DFT results

| formula | space group | system | theory | spin–orbit-corrected G₀W₀(r²SCAN) bandgap [eV] | conduction band edge spin splitting (r2SCAN+G0W0 with SOC) [eV] | position of the lowest empty d state relative to the CBM from r²SCAN-based G₀W₀ with spin-orbit coupling [eV] |
|---|---|---|---|---|---|---|
| ZnVAs$_2$S$_6$ | #5 | start: r²SCAN | spin-polarised G0W0 from r2SCAN (with r2SCAN+U's spin-orbit coupling added) | 0.99 | 0.00 | 1.58 |